| compound | symmetry | theory | result |
|---|---|---|---|
| Zr8V3CrIr4 | Pm-3m | r²SCAN | volume of the unit cell (Z = 1) 286.4 Å³ |
| Pd5Au | C2/m | r2SCAN+SOC | volume of the unit cell 183.9 Å³; number of atoms in the cell 12 |
| LiSi₂B | P4₂/mnm | r²SCAN | volume of the unit cell (16 atoms) 212.8 Å³ |
| Si3Ge2C3 | Fmm2 | PBEsol | volume of the unit cell (32 atoms) 421.1 Å³; volume per atom 13.16 Å³ |
| CoCuAl2 | P4mm | MACE-MPA-0 (machine-learned potential) | volume of the unit cell 51.23 Å³; number of atoms in the cell 4 |
| V₂Cu₃ | I4/mmm | PBEsol | volume of the unit cell 119.3 Å³; number of atoms in the cell 10 |
| SrZnAsI | R3̄m | r2SCAN+D3(BJ) | volume of the unit cell (hexagonal axes) 707.8 Å³; number of formula units Z 6 |
| ZrGe2SiO8 | Imm2 | LDA | volume of the unit cell 460.4 Å³; number of atoms in the cell 48 |
| BaB₂S₄ | Cc | r2SCANh | volume of the unit cell 604.8 Å³; number of formula units Z 4; volume per atom 21.60 Å³ |
| CaY2ThTe6 | P21/m | r2SCAN+rVV10 | volume of the unit cell 720.0 Å³; number of atoms in the cell 20 |
| Ru4Pd4Sb3As | P-43m | r2SCAN+SOC | volume of the unit cell 214.1 Å³; number of atoms in the cell 12 |
| Ba₈LaCr₇F₄₀ | P1 | r2SCAN+U | volume of the unit cell 805.8 Å³; number of formula units Z 1 |
| Mg2GaAl3O8 | R3m | r²SCAN | volume of the unit cell (hexagonal axes) 401.2 Å³; number of formula units Z 3 |
| Mg2PbSnTe4 | P2/m | PET-OMAD-S (machine-learned potential) | volume of the unit cell (8 atoms) 231.9 Å³; volume per atom 28.99 Å³ |
| Ba(SCN)₂ | C2/c | r²SCAN | volume of the unit cell 611.8 Å³; number of formula units Z 4 |
| RuZn8Si7Sb16 | I-4 | HSEsol | volume of the unit cell 1709 Å³; number of atoms in the cell 64 |